amorphous FeSiP (atomic ratio Fe:Si:P = 59:18:23)
functional: r2SCAN meta-GGA
remark: a learned potential made the glass
density: 6.337 g/cm³
mean coordination: 10.852
mean bond length: 2.512 Å
formation energy: -0.134 eV/atom

D019 YAl3 (space group P63/mmc)
functional: r2SCAN meta-GGA
density: 3.58 g/cm³
energy above competing phases: -27 meV/atom
states at Fermi level: 0.33 per eV per atom
expt.: YAl3 (hexagonal, high-temperature): density = 3.6 g/cm³

O6TcTe2 (space group I4cm)
functional: r2SCAN meta-GGA
density: 5.55 g/cm³
cohesive energy: 4.32 eV/atom

Au2Er7Te2 (space group C2/m)
functional: r2SCAN+rVV10
density: 10.42 g/cm³
energy above competing phases: -11 meV/atom
states at Fermi level: 0.55 per eV per atom

O12Y4Zr3 (space group P1)
functional: r2SCAN meta-GGA
density: 5.48 g/cm³
energy above competing phases: 7 meV/atom
cohesive energy: 7.40 eV/atom

ordered Fe7Ga0.5Al0.5 (space group Cmmm)
functional: r2SCAN meta-GGA
density: 7.65 g/cm³
energy above competing phases: 23 meV/atom
cohesive energy: 4.55 eV/atom
states at Fermi level: 0.54 per eV per atom

GdNi2O4 (space group Fd-3m)
functional: r2SCAN+U
remark: elastically unstable
density: 6.77 g/cm³

amorphous Si–B–Al–O (25.5 at.% Si, 5.6 at.% B, 3.8 at.% Al and 65.1 at.% O)
functional: r2SCAN+rVV10
remark: a learned potential made the glass
density: 2.170 g/cm³
Young's modulus: 55.285 GPa
mean coordination of the cations: 3.831
mean bond length: 1.600 Å
formation energy: -2.906 eV/atom